DFT results

* orthorhombic WNbB₂ (Amm2, orthorhombic), (111)-oriented surface: RPBE RPBE-calculated adsorption energy E_ads for CO -1.58 eV
* tetragonal Cu₂Ag₅I₈ (P-42m, tetragonal), (100)-oriented surface, slab: large: RPBE (remark: relaxed again to a volume 12% larger than its try's) RPBE-calculated adsorption energy E_ads for CO -0.58 eV